Simulation summary

formula & space group & system & functional & result \\
\hline
GaFe6B2 & Immm, no. 71 & interstitial H atom (H_i) & r2SCAN & binding energy of a single interstitial H atom -0.10 eV; excess volume of the cell with one added H atom over the pristine cell 1.5 Å^3; change in total cell magnetisation on addition of one hydrogen atom -0.35 μ_B; total moment difference M_tot(host) − M_tot(host + one H atom) 0.35 μ_B \\
3R-Ni7Y2 & - & interstitial H atom (H_i) & r2SCAN & binding energy of a single interstitial H atom 0.20 eV; excess volume of the cell with one added H atom over the pristine cell 3.2 Å^3; change in total cell magnetisation on addition of one hydrogen atom -0.42 μ_B \\